Calculated properties

## rhombohedral ScAl2B2N5 in R3m
DFT (PBEsol) results
cell volume V (hexagonal axes): 279.0 Å³
number of formula units Z: 3

## tetragonal Rb2MnF5 in P4/mmm
PET-OMat-S (machine-learned potential) results
cell volume V: 161.3 Å³
number of atoms in the cell: 8

## rhombohedral Ta3MoC4 in R-3m
DFT (r2SCAN) results
cell volume V (hexagonal axes): 267.4 Å³
number of atoms in the cell: 24

## rhombohedral PdInSn in R3m
DFT (r2SCAN) results
cell volume V (hexagonal axes, Z = 3): 195.3 Å³

## SnTe in P63/mmc
PET-OMAD-S (machine-learned potential) results
cell volume V: 155.1 Å³
number of formula units Z: 2

## ThCo2Be2 in I4/mmm
DFT (PBE) results
cell volume V: 136.9 Å³
number of formula units Z: 2
volume per atom: 13.69 Å³

## tetragonal CaLaF5 in P4/mmm
DFT (r2SCAN) results
cell volume V (Z = 1): 89.11 Å³
volume per atom: 12.73 Å³

## tetragonal ZrGa2Al in P4/mmm
MS-B86bl results
cell volume V (4 atoms): 68.39 Å³

## cubic double perovskite Sr2MnWO6
DFT (LDA) results
remark: doubtful
cell volume V: 451.4 Å³
number of formula units Z: 4
volume per atom: 11.29 Å³

## rhombohedral RbLiIn2O4 in R3m
DFT (r2SCAN) results
cell volume V (hexagonal axes, 24 atoms): 328.6 Å³

## rhombohedral NiAgCu2 in R3m
DFT (PBEsol) results
cell volume V (hexagonal axes): 300.6 Å³
number of atoms in the cell: 24

## orthorhombic Ca13Ni2Zn4 in Immm
DFT (r2SCAN) results
cell volume V (38 atoms): 1212 Å³

## monoclinic Pr2Lu4O9 in Cm
DFT (r2SCAN) results
cell volume V: 422.7 Å³
number of atoms in the cell: 30

## Na4AlNH4 in R3m
r2SCAN+rVV10 results
cell volume V (hexagonal axes, Z = 6): 732.0 Å³

## hcp elemental rhodium in P63/mmc
DFT (PBEsol) results
cell volume V: 27.35 Å³
number of atoms in the cell: 2
volume per atom: 13.68 Å³

## monoclinic CsGaTe2 in C2/c
DFT (r2SCAN) results
cell volume V (16 atoms): 672.8 Å³

## orthorhombic lead uranate in Pbcm
DFT (r2SCAN) results
cell volume V (24 atoms): 367.7 Å³

## triclinic As2OI4 in P-1
r2SCAN+D4 results
cell volume V: 510.7 Å³
number of formula units Z: 2
volume per atom: 36.48 Å³

## ZrGeO4 in I-4m2
MACE-MPA-0+D3(BJ) (machine-learned potential) results
cell volume V (Z = 2): 153.3 Å³

## orthorhombic IrNi4 in Immm
PET-OMat-S (machine-learned potential) results
cell volume V: 116.3 Å³
number of atoms in the cell: 10

## trigonal Al2GaN2As in P3m1
PET-OMat-S (machine-learned potential) results
cell volume V (Z = 1): 84.91 Å³

## hexagonal TaMo5N6 in P-6m2
PET-OMat-S (machine-learned potential) results
cell volume V (12 atoms): 123.7 Å³

## triclinic K8Sr8PbSn7HBr2Cl36F in P1
DFT (r2SCAN) results
cell volume V (Z = 1): 1754 Å³
volume per atom: 27.40 Å³

## Ti2TaNbSi2Ge2 in Pmm2
DFT (PBE) results
cell volume V: 127.6 Å³
number of formula units Z: 1

## orthorhombic HfFeAl in Amm2
DFT (r2SCAN) results
cell volume V: 375.8 Å³
number of atoms in the cell: 24

## V2Fe2C in P4/nmm
DFT (r2SCAN) results
cell volume V: 110.1 Å³
number of atoms in the cell: 10

## orthorhombic Tl2TiO3 in Pnma
DFT (r2SCAN) results
cell volume V (24 atoms): 464.4 Å³

## fcc gold
revTPSS results
cell volume V (4 atoms): 67.92 Å³
volume per atom: 16.98 Å³

## orthorhombic dizinc stannate in Cmmm
PBE0 results
cell volume V (Z = 2): 164.1 Å³

## rhombohedral La7BBr12 in R-3
r2SCAN+rVV10 results
cell volume V (hexagonal axes): 2020 Å³
number of atoms in the cell: 60

## triclinic AgAuMn2F6 in P-1
PBE+U results
cell volume V (20 atoms): 292.2 Å³

## SrPd2In in Pmmn
DFT (PBEsol) results
cell volume V (8 atoms): 185.4 Å³
volume per atom: 23.18 Å³